Formula; Symmetry; Functional; Optical reflectivity R at 450 nm [%]; Optical reflectivity R at 550 nm [%]; Optical reflectivity R at 633 nm [%]; Optical reflectivity R at 650 nm [%]
ScZrGa3; Cmcm, #63; DFT (r2SCAN); 49; 49; 49; 50
Y4Ga12Ge; Im-3m, #229; DFT (r2SCAN); 68; 71; 72; 72
Sc3Au2In3; P-62m; DFT (r2SCAN); 49; 52; 54; 55
NbMo4Cr; P4/mmm; DFT (r2SCAN); 57; 61; 62; 63
La2RhIr3Sn4; P-4m2, #115; DFT (r2SCAN); 46; 48; 49; 48
Ni2IrGa3; P4/mmm, #123; DFT (r2SCAN); 42; 46; 51; 53
Ta2MoIr; P4/mmm, #123; DFT (r2SCAN); 57; 63; 64; 62
LaAu3Sn; Cmcm, #63; DFT (r2SCAN); 55; 62; 65; 65